Computed values

ε-Cu3Sn (space group Pmmn), (001) surface, ending in Sn over Cu; r2SCAN; surface energy γ 0.89 J m-2
In3AlAs4 (space group P-43m), (100) surface; r²SCAN+rVV10; surface energy γ 0.92 J m-2
LaAu (space group Pnma), (210) surface, ending in Au over La; r2SCAN; surface energy γ 0.82 J m-2
Sr2PbO4 (space group Pbam), (001) surface plane; r2SCAN; surface energy γ 0.98 J m-2
PbPdSe (space group P213), (100) surface plane; r2SCAN; surface energy γ 0.57 J m-2
C2H6B2F2 (space group P-1), (1-11) surface plane; r²SCAN+D4; surface energy γ 0.10 J m-2
Pt3Ag2 (space group I4/mmm), (110) surface plane, 5.9 Å thick; HISS (remark: doubtful: it includes the strain energy of another functional's geometry); surface energy γ 1.55 J m-2
RbAu (space group F-43m), (110) surface plane; r²SCAN+rVV10; surface energy γ 0.15 J m-2